Mo2CaSrO6 (No. 26); r2SCAN; unit cell volume: 245.4 Å³; number of formula units Z: 2
Sn3Fe13 (No. 221); PET-OMat-S (machine-learned potential); unit cell volume: 210.5 Å³; number of formula units Z: 1
TiZrBa2O6 (No. 123); PBEsol; unit cell volume: 136.6 Å³; number of atoms in the cell: 10
orthorhombic copper germanium selenide; PBEsol; volume of the unit cell (Z = 2): 255.6 Å³; volume per atom: 21.30 Å³
CuGePSe (R3m); r2SCAN; volume of the conventional unit cell (hexagonal axes): 244.1 Å³; number of atoms in the cell: 12
CsC6 (P63/mmc); r2SCAN; volume of the conventional unit cell: 190.1 Å³; number of formula units Z: 2; volume per atom: 13.58 Å³
vanadia (No. 12); r2SCAN+rVV10; cell volume (14 atoms): 172.8 Å³; volume per atom: 12.34 Å³
FeCoPdNi (Pmmm); WC; volume of the unit cell: 47.40 Å³; number of formula units Z: 1
Zr3In3Al2 (P-62m); HSE06; cell volume: 167.0 Å³; number of atoms in the cell: 8; volume per atom: 20.88 Å³
strontium pyrotantalate (No. 63); SevenNet-0+D3(BJ) (machine-learned potential); volume of the unit cell (44 atoms): 622.8 Å³; volume per atom: 14.16 Å³
Fe4K14O13 (No. 14); r2SCAN+U; volume of the unit cell (Z = 2): 1151 Å³; volume per atom: 18.57 Å³
Nb3Ba4LiO12 (No. 160); r2SCAN; unit cell volume (hexagonal axes, Z = 3): 850.2 Å³; volume per atom: 14.17 Å³
theta-tantalum mononitride; r2SCAN; volume of the unit cell: 21.63 Å³; number of atoms in the cell: 2; volume per atom: 10.82 Å³
In2PdNi3 (No. 187); MACE-MPA-0 (machine-learned potential); unit cell volume: 100.1 Å³; number of atoms in the cell: 6
Cu2GeSeS2 (No. 9); PBEsol; unit cell volume: 454.3 Å³; number of formula units Z: 4
nickel disilicide (No. 225); LAK; volume of the unit cell: 159.1 Å³; number of atoms in the cell: 12